Computed values

r2SCAN meta-GGA gives CaC2-type lutetium dicarbide (space group I4/mmm, No. 139) a field gradient Vzz (Lu) of -32.4 ×10²¹ V/m², a field gradient's asymmetry (Lu) of 0.00, a quadrupole coupling size (Lu) of 2738 MHz, a highest NQR line (Lu) of 587 MHz, a field gradient Vzz (C) of -5.69 ×10²¹ V/m² and a field gradient's asymmetry (C) of 0.00.
HSE06 hybrid DFT predicts that Au2 Pt1 Sc1 (space group P4/mmm, No. 123) (remark: without LO-TO splitting) has a highest zone-center phonon frequency of 210 cm⁻¹.
r²SCAN+rVV10 predicts that Mn1 Sb1 Se2 (space group P21/m, No. 11) has a net magnetic moment of 0.00 μB per atom.
DFT-LDA gives S1 Se1 Sn1 (space group Pc, No. 7) a hole mass (harmonic mean over directions) of 0.502 m_e.
HSE06 + SOC predicts that hole-type charge carriers in ordered Mg0.5Zn0.5S (space group Cm, No. 8) has a Seebeck coefficient at 300 K (doping 1e+18 per cm³) of 613 μV/K, a Seebeck coefficient at 300 K (doping 1e+19 per cm³) of 417 μV/K, a Seebeck coefficient at 300 K (doping 1e+20 per cm³) of 231 μV/K and a Seebeck coefficient at 300 K (doping 1e+21 per cm³) of 91 μV/K.
HSE06 hybrid DFT gives Ca3Cr2(SeO3)6 (space group R-3c) a sizes of the largest moments within atomic spheres (Cr) of 2.48 μB.
r2SCAN meta-GGA predicts that Co1 Ir2 Pd1 (space group R-3m, No. 166) has a sizes of spin moments (with spin-orbit coupling, Co) of 2.08 μB and a sizes of spin moments (with spin-orbit coupling, Ir) of 0.36 μB.
HSE06 hybrid DFT predicts that the (010) surface of double perovskite Y2CoMnO6 (d_slab = 5.6 Å) (remark: doubtful: it includes the strain energy of another functional's geometry) has a surface energy of 1.32 J/m².
r²SCAN + SOC gives n-type carriers in KC6O3NH2Cl2 (space group P-1, No. 2) (remark: The undoped crystal's own electrons and holes change the coefficient by 10 μV/K or more up to 10¹⁸ per cm³ at 900 K, and the second set's often at heavier doping and lower temperature too. Those values hang on the gap, and on giving electrons and holes the same relaxation time. r2SCAN usually makes a gap too narrow. HSE06 gives these bands a gap of 2.19 eV; The electrons are so heavy that they may hop rather than move in bands, which the calculation assumes) a Seebeck coefficient at 900 K (doping 1e+18 per cm³) of -616 μV/K, a Seebeck coefficient at 900 K (doping 1e+19 per cm³) of -573 μV/K, a Seebeck coefficient at 900 K (doping 1e+20 per cm³) of -375 μV/K and a Seebeck coefficient at 900 K (doping 1e+21 per cm³) of -172 μV/K.
r2SCAN meta-GGA gives C1 Ge3 Sn4 (space group P3m1, No. 156) a volume of 25.4 Å³ per atom.
r²SCAN+rVV10 predicts that Po1 Rb1 (space group Pbam, No. 55) has a mean Bader basin volume (Rb) of 28.4 Å³ and a mean Bader basin volume (Po) of 53.1 Å³.
r²SCAN+rVV10 gives Cd1 Cl6 Rb1 Ru1 (space group C2, No. 5) an electrons per atom (filled shells, Rb 4p) of 6.0, a band centre from the valence band top (filled shells, Rb 4p) of -10.16 eV, an electrons per atom (filled shells, Cd 4d) of 10, a band centre from the valence band top (filled shells, Cd 4d) of -7.98 eV, an electrons per atom (filled shells, Ru 4d) of 6.5 and a band centre from the valence band top (filled shells, Ru 4d) of -2.32 eV.